Calculated properties

r²SCAN predicts that the Sc-Au-Al compound ScAu₂Al₄ in Pnma, No. 62 has an unscreened plasma frequency of 3.30 eV, an rms Fermi velocity ⟨v_F²⟩^(1/2) of 5.28 ×10⁵ m/s, a figure of merit ρ0λ of 25.5 ×10⁻¹⁶ Ω m², an ωp,min of 1.99 eV, a max. plasma freq. of 4.61 eV and a resistivity–mean free path product along the best axis of 13.0 ×10⁻¹⁶ Ω m². r²SCAN gives calcium ruthenium boride (CaRu₃B₂) in P6/mmm, No. 191 an unscreened plasma frequency of 4.60 eV, an rms Fermi velocity ⟨v_F²⟩^(1/2) of 4.14 ×10⁵ m/s, a figure of merit ρ0λ of 11.1 ×10⁻¹⁶ Ω m², an ωp,min of 3.71 eV, a max. plasma freq. of 5.98 eV and a resistivity–mean free path product along the best axis of 6.84 ×10⁻¹⁶ Ω m². r²SCAN predicts that the La-In-Sn compound La₂InSn₅ in Pbam, No. 55 has an unscreened plasma frequency of 5.12 eV, an rms Fermi velocity ⟨v_F²⟩^(1/2) of 7.52 ×10⁵ m/s, a figure of merit ρ0λ of 15.3 ×10⁻¹⁶ Ω m², an ωp,min of 5.08 eV, a max. plasma freq. of 5.17 eV and a resistivity–mean free path product along the best axis of 15.1 ×10⁻¹⁶ Ω m². r²SCAN gives IrPtZn5 in P4/mmm an unscreened plasma frequency of 6.81 eV, an rms Fermi velocity ⟨v_F²⟩^(1/2) of 9.86 ×10⁵ m/s, a figure of merit ρ0λ of 10.8 ×10⁻¹⁶ Ω m², an ωp,min of 5.90 eV, a max. plasma freq. of 7.22 eV and a resistivity–mean free path product along the best axis of 9.48 ×10⁻¹⁶ Ω m². r²SCAN gives cobalt aluminum silicide (CoAl₆Si₂) in P6̄2m, No. 189 an unscreened plasma frequency of 5.11 eV, an rms Fermi velocity ⟨v_F²⟩^(1/2) of 9.34 ×10⁵ m/s, a figure of merit ρ0λ of 18.2 ×10⁻¹⁶ Ω m², an ωp,min of 3.94 eV, a max. plasma freq. of 6.88 eV and a resistivity–mean free path product along the best axis of 10.5 ×10⁻¹⁶ Ω m². r²SCAN predicts that the Sr-Mg-In compound Sr₂Mg₃In₄ in Cmce, No. 64 has an unscreened plasma frequency of 3.67 eV, an rms Fermi velocity ⟨v_F²⟩^(1/2) of 5.46 ×10⁵ m/s, a figure of merit ρ0λ of 21.3 ×10⁻¹⁶ Ω m², an ωp,min of 2.72 eV, a max. plasma freq. of 4.47 eV and a resistivity–mean free path product along the best axis of 15.6 ×10⁻¹⁶ Ω m². r²SCAN predicts that dysprosium rhodium boride (DyRh₃B₂) in P6/mmm, No. 191 has an unscreened plasma frequency of 4.79 eV, an rms Fermi velocity ⟨v_F²⟩^(1/2) of 5.65 ×10⁵ m/s, a figure of merit ρ0λ of 12.9 ×10⁻¹⁶ Ω m², an ωp,min of 2.96 eV, a max. plasma freq. of 7.17 eV and a resistivity–mean free path product along the best axis of 6.16 ×10⁻¹⁶ Ω m². r²SCAN predicts that the Y-Pt-Au compound YPt₄Au₈ in I4/mmm, No. 139 has an unscreened plasma frequency of 4.38 eV, an rms Fermi velocity ⟨v_F²⟩^(1/2) of 6.11 ×10⁵ m/s, a figure of merit ρ0λ of 17.3 ×10⁻¹⁶ Ω m², an ωp,min of 3.90 eV, a max. plasma freq. of 4.60 eV and a resistivity–mean free path product along the best axis of 16.1 ×10⁻¹⁶ Ω m². r²SCAN predicts that the Zr-Fe-Rh compound Zr₈FeRh₃ in C222, No. 21 has an unscreened plasma frequency of 2.67 eV, an rms Fermi velocity ⟨v_F²⟩^(1/2) of 2.15 ×10⁵ m/s, a figure of merit ρ0λ of 16.6 ×10⁻¹⁶ Ω m², an ωp,min of 2.48 eV, a max. plasma freq. of 2.80 eV and a resistivity–mean free path product along the best axis of 15.4 ×10⁻¹⁶ Ω m². r²SCAN+rVV10 gives Pd2Bi5 in C2/c an unscreened plasma frequency of 4.02 eV, an rms Fermi velocity ⟨v_F²⟩^(1/2) of 5.88 ×10⁵ m/s, a figure of merit ρ0λ of 19.1 ×10⁻¹⁶ Ω m², an ωp,min of 3.67 eV, a max. plasma freq. of 4.59 eV and a resistivity–mean free path product along the best axis of 15.6 ×10⁻¹⁶ Ω m². r²SCAN gives Ni5In3 in Cmmm an unscreened plasma frequency of 3.82 eV, an rms Fermi velocity ⟨v_F²⟩^(1/2) of 3.53 ×10⁵ m/s, a figure of merit ρ0λ of 13.4 ×10⁻¹⁶ Ω m², an ωp,min of 3.71 eV, a max. plasma freq. of 4.01 eV and a resistivity–mean free path product along the best axis of 11.4 ×10⁻¹⁶ Ω m². r²SCAN predicts that orthorhombic Fe₃B has an unscreened plasma frequency of 4.01 eV, an rms Fermi velocity ⟨v_F²⟩^(1/2) of 3.75 ×10⁵ m/s, a figure of merit ρ0λ of 14.4 ×10⁻¹⁶ Ω m², an ωp,min of 3.94 eV, a max. plasma freq. of 4.12 eV and a resistivity–mean free path product along the best axis of 13.6 ×10⁻¹⁶ Ω m². r²SCAN gives Ba3AgSb2O9 in P-3m1 an unscreened plasma frequency of 1.18 eV, an rms Fermi velocity ⟨v_F²⟩^(1/2) of 3.12 ×10⁵ m/s, a figure of merit ρ0λ of 111 ×10⁻¹⁶ Ω m², an ωp,min of 0.18 eV, a max. plasma freq. of 1.44 eV and a resistivity–mean free path product along the best axis of 74.9 ×10⁻¹⁶ Ω m². r²SCAN gives LaZn4 in I4/mmm an unscreened plasma frequency of 5.08 eV, an rms Fermi velocity ⟨v_F²⟩^(1/2) of 5.30 ×10⁵ m/s, a figure of merit ρ0λ of 11.1 ×10⁻¹⁶ Ω m², an ωp,min of 4.59 eV, a max. plasma freq. of 5.31 eV and a resistivity–mean free path product along the best axis of 10.1 ×10⁻¹⁶ Ω m². r²SCAN gives scandium niobium carbide (Sc₂NbC₂) in R3̄m, No. 166 an unscreened plasma frequency of 3.79 eV, an rms Fermi velocity ⟨v_F²⟩^(1/2) of 4.73 ×10⁵ m/s, a figure of merit ρ0λ of 17.0 ×10⁻¹⁶ Ω m², an ωp,min of 2.05 eV, a max. plasma freq. of 4.41 eV and a resistivity–mean free path product along the best axis of 12.7 ×10⁻¹⁶ Ω m². r²SCAN predicts that Y3Ga4 in Cmcm has an unscreened plasma frequency of 2.58 eV, an rms Fermi velocity ⟨v_F²⟩^(1/2) of 3.39 ×10⁵ m/s, a figure of merit ρ0λ of 27.3 ×10⁻¹⁶ Ω m², an ωp,min of 1.81 eV, a max. plasma freq. of 3.32 eV and a resistivity–mean free path product along the best axis of 18.1 ×10⁻¹⁶ Ω m². r²SCAN predicts that the Ca-Mg-Ir compound CaMg₂Ir in Pnma, No. 62 has an unscreened plasma frequency of 3.26 eV, an rms Fermi velocity ⟨v_F²⟩^(1/2) of 4.62 ×10⁵ m/s, a figure of merit ρ0λ of 22.6 ×10⁻¹⁶ Ω m², an ωp,min of 3.01 eV, a max. plasma freq. of 3.69 eV and a resistivity–mean free path product along the best axis of 18.9 ×10⁻¹⁶ Ω m². r²SCAN gives the La-Sn compound La₂Sn in Pnma, No. 62 an unscreened plasma frequency of 1.79 eV, an rms Fermi velocity ⟨v_F²⟩^(1/2) of 2.29 ×10⁵ m/s, a figure of merit ρ0λ of 38.0 ×10⁻¹⁶ Ω m², an ωp,min of 1.70 eV, a max. plasma freq. of 1.90 eV and a resistivity–mean free path product along the best axis of 32.7 ×10⁻¹⁶ Ω m². r²SCAN gives CaBiMgO4 in Imma an unscreened plasma frequency of 1.33 eV, an rms Fermi velocity ⟨v_F²⟩^(1/2) of 2.05 ×10⁵ m/s, a figure of merit ρ0λ of 60.1 ×10⁻¹⁶ Ω m², an ωp,min of 0.97 eV, a max. plasma freq. of 1.63 eV and a resistivity–mean free path product along the best axis of 44.2 ×10⁻¹⁶ Ω m². r²SCAN predicts that lanthanum rhodium phosphide (La₃Rh₇P₄) in C2/m, No. 12 has an unscreened plasma frequency of 2.30 eV, an rms Fermi velocity ⟨v_F²⟩^(1/2) of 2.29 ×10⁵ m/s, a figure of merit ρ0λ of 23.3 ×10⁻¹⁶ Ω m², an ωp,min of 2.24 eV, a max. plasma freq. of 2.43 eV and a resistivity–mean free path product along the best axis of 19.9 ×10⁻¹⁶ Ω m². r²SCAN predicts that titanium tantalum gallium carbide (Ti₂Ta₄Ga₃C₃) in C2/c, No. 15 has an unscreened plasma frequency of 3.87 eV, an rms Fermi velocity ⟨v_F²⟩^(1/2) of 5.10 ×10⁵ m/s, a figure of merit ρ0λ of 18.1 ×10⁻¹⁶ Ω m², an ωp,min of 3.15 eV, a max. plasma freq. of 4.19 eV and a resistivity–mean free path product along the best axis of 16.1 ×10⁻¹⁶ Ω m². r²SCAN predicts that cobalt zinc germanide (Co₂ZnGe₂) in Pmma, No. 51 has an unscreened plasma frequency of 3.20 eV, an rms Fermi velocity ⟨v_F²⟩^(1/2) of 4.02 ×10⁵ m/s, a figure of merit ρ0λ of 20.7 ×10⁻¹⁶ Ω m², an ωp,min of 2.65 eV, a max. plasma freq. of 4.03 eV and a resistivity–mean free path product along the best axis of 14.5 ×10⁻¹⁶ Ω m². r²SCAN predicts that ScPt4Zn3 in I4/mmm has an unscreened plasma frequency of 4.48 eV, an rms Fermi velocity ⟨v_F²⟩^(1/2) of 6.66 ×10⁵ m/s, a figure of merit ρ0λ of 18.5 ×10⁻¹⁶ Ω m², an ωp,min of 4.43 eV, a max. plasma freq. of 4.57 eV and a resistivity–mean free path product along the best axis of 16.1 ×10⁻¹⁶ Ω m². r²SCAN gives the Zr-Mo-Cr compound Zr₂Mo₃Cr in R3̄m, No. 166 an unscreened plasma frequency of 3.95 eV, an rms Fermi velocity ⟨v_F²⟩^(1/2) of 4.36 ×10⁵ m/s, a figure of merit ρ0λ of 14.7 ×10⁻¹⁶ Ω m², an ωp,min of 2.10 eV, a max. plasma freq. of 4.60 eV and a resistivity–mean free path product along the best axis of 11.1 ×10⁻¹⁶ Ω m². r²SCAN predicts that sodium manganese titanium selenide (Na₃Mn₂TiSe₆) in C2/m, No. 12 has an unscreened plasma frequency of 1.33 eV, an rms Fermi velocity ⟨v_F²⟩^(1/2) of 2.21 ×10⁵ m/s, a figure of merit ρ0λ of 65.5 ×10⁻¹⁶ Ω m², an ωp,min of 0.65 eV, a max. plasma freq. of 1.58 eV and a resistivity–mean free path product along the best axis of 48.1 ×10⁻¹⁶ Ω m². r²SCAN gives the Sc-Mg-In compound ScMg₅In₂ in Amm2, No. 38 an unscreened plasma frequency of 4.45 eV, an rms Fermi velocity ⟨v_F²⟩^(1/2) of 6.27 ×10⁵ m/s, a figure of merit ρ0λ of 16.9 ×10⁻¹⁶ Ω m², an ωp,min of 4.20 eV, a max. plasma freq. of 4.67 eV and a resistivity–mean free path product along the best axis of 16.3 ×10⁻¹⁶ Ω m². r²SCAN gives the Sc-Cu-Au compound ScCu₂Au in Pmmn, No. 59 an unscreened plasma frequency of 4.56 eV, an rms Fermi velocity ⟨v_F²⟩^(1/2) of 5.33 ×10⁵ m/s, a figure of merit ρ0λ of 13.6 ×10⁻¹⁶ Ω m², an ωp,min of 3.96 eV, a max. plasma freq. of 4.88 eV and a resistivity–mean free path product along the best axis of 11.5 ×10⁻¹⁶ Ω m². r²SCAN predicts that Pd6CuSb in C2/m has an unscreened plasma frequency of 4.64 eV, an rms Fermi velocity ⟨v_F²⟩^(1/2) of 5.72 ×10⁵ m/s, a figure of merit ρ0λ of 13.6 ×10⁻¹⁶ Ω m², an ωp,min of 4.10 eV, a max. plasma freq. of 5.28 eV and a resistivity–mean free path product along the best axis of 10.7 ×10⁻¹⁶ Ω m². r²SCAN gives Y5In2Ga in Pbam an unscreened plasma frequency of 1.75 eV, an rms Fermi velocity ⟨v_F²⟩^(1/2) of 2.20 ×10⁵ m/s, a figure of merit ρ0λ of 37.4 ×10⁻¹⁶ Ω m², an ωp,min of 1.51 eV, a max. plasma freq. of 1.93 eV and a resistivity–mean free path product along the best axis of 32.9 ×10⁻¹⁶ Ω m². r²SCAN+rVV10 gives lanthanum rhodium platinum bromide (La₄RhPtBr₂) in P2/m, No. 10 an unscreened plasma frequency of 2.43 eV, an rms Fermi velocity ⟨v_F²⟩^(1/2) of 3.35 ×10⁵ m/s, a figure of merit ρ0λ of 29.0 ×10⁻¹⁶ Ω m², an ωp,min of 1.01 eV, a max. plasma freq. of 3.10 eV and a resistivity–mean free path product along the best axis of 17.6 ×10⁻¹⁶ Ω m². r²SCAN predicts that the Nb-Co-In compound NbCo₄In in F4̄3m, No. 216 has an unscreened plasma frequency of 2.41 eV, an rms Fermi velocity ⟨v_F²⟩^(1/2) of 1.76 ×10⁵ m/s, a figure of merit ρ0λ of 15.7 ×10⁻¹⁶ Ω m² and a spin polarization P of the electric current of -65 %. r²SCAN gives MgRhPt3 in Cmcm an unscreened plasma frequency of 4.18 eV, an rms Fermi velocity ⟨v_F²⟩^(1/2) of 3.74 ×10⁵ m/s, a figure of merit ρ0λ of 11.8 ×10⁻¹⁶ Ω m², an ωp,min of 2.81 eV, a max. plasma freq. of 4.83 eV and a resistivity–mean free path product along the best axis of 8.92 ×10⁻¹⁶ Ω m².